Calculated properties

orthorhombic ZrTaNb14 in Cmmm by r2SCAN => energy above the ground-state hull 26 meV per atom, cohesive energy of the solid 6.46 eV atom⁻¹, DOS at the Fermi level 1.42 per eV per atom, γ_bare 53.8 mJ/(mol K²), ρ 8.93 g/cm^3, ΔHf (incl. SOC) 0.025 eV atom⁻¹
trigonal InSiTe3 in P-31m by r2SCAN+rVV10 => isochoric heat capacity CV at T = 50 K 59.0 J/(mol K), isochoric heat capacity CV at T = 100 K 90.0 J/(mol K), isochoric heat capacity CV at T = 200 K 110.5 J/(mol K), isochoric heat capacity CV at T = 298 K 117.5 J/(mol K), isochoric heat capacity CV at T = 600 K 122.5 J/(mol K), isochoric heat capacity CV at T = 1000 K 124.0 J/(mol K)
trigonal ThPaNi2As2 in P-3m1 by r2SCAN => energy above the ground-state hull 0.0 meV per atom, cohesive energy of the solid 5.60 eV atom⁻¹, DOS at the Fermi level 0.73 per eV per atom, γ_bare 10.32 mJ/(mol K²), ρ 10.73 g/cm^3, ΔHf (incl. SOC) -1.057 eV atom⁻¹
monoclinic Ag2Ga5Al5 in C2/m by r2SCAN => energy above the ground-state hull 132 meV per atom, cohesive energy of the solid 3.04 eV atom⁻¹, DOS at the Fermi level 0.31 per eV per atom, γ_bare 8.9 mJ/(mol K²), ρ 5.57 g/cm^3
Cs2Cu2IrO6 in R-3m by r2SCAN+U => energy above the ground-state hull 110 meV per atom, DOS at the Fermi level 0.34 per eV per atom, γ_bare 8.9 mJ/(mol K²), ρ 6.23 g/cm^3, ΔHf (incl. SOC) -1.056 eV atom⁻¹
tetragonal MgMoPt2 in P4/mmm by r2SCAN => energy above the ground-state hull 65 meV per atom, cohesive energy of the solid 5.24 eV atom⁻¹, DOS at the Fermi level 0.51 per eV per atom, γ_bare 4.84 mJ/(mol K²), ρ 13.82 g/cm^3, ΔHf (incl. SOC) -0.550 eV atom⁻¹
hexagonal Y4As3Te in P63/mmc by r2SCAN+rVV10 => energy above the ground-state hull 0.0 meV per atom, cohesive energy of the solid 5.46 eV atom⁻¹, DOS at the Fermi level 0.22 per eV per atom, γ_bare 4.16 mJ/(mol K²), ρ 5.75 g/cm^3, ΔHf (incl. SOC) -1.821 eV atom⁻¹
orthorhombic Ba2NiZrS5 in Cmc21 by r2SCAN+rVV10 => isochoric heat capacity CV at T = 50 K 65.7 J/(mol K), isochoric heat capacity CV at T = 100 K 134.1 J/(mol K), isochoric heat capacity CV at T = 200 K 191.7 J/(mol K), isochoric heat capacity CV at T = 298 K 207.9 J/(mol K), isochoric heat capacity CV at T = 600 K 220.5 J/(mol K), isochoric heat capacity CV at T = 1000 K 223.2 J/(mol K)
tetragonal lanthanum chromate(V) (LaCrO4) in I41/amd by r2SCAN+U => phonon entropy at 50 K 10.2 J/(mol K), phonon entropy at 100 K 38.4 J/(mol K), phonon entropy at 200 K 91.8 J/(mol K), phonon entropy at 298 K 133.8 J/(mol K), phonon entropy at 600 K 222.6 J/(mol K), phonon entropy at 1000 K 295.2 J/(mol K)
tetragonal TiNi4Al5 in P4/mmm, (110) face, film 8.1 angstroms in thickness by PBEsol+DMFT => linear specific heat coefficient γ 15.93 mJ/(mol K²)
rhombohedral Y2AlCo3 in R-3m by PBEsol+DMFT => linear specific heat coefficient γ 16.764 mJ/(mol K²)
orthorhombic Mg2CuZn2 in Pmmn by r2SCAN => energy above the ground-state hull 96 meV per atom, cohesive energy of the solid 2.14 eV atom⁻¹, DOS at the Fermi level 0.27 per eV per atom, γ_bare 3.15 mJ/(mol K²), ρ 5.03 g/cm^3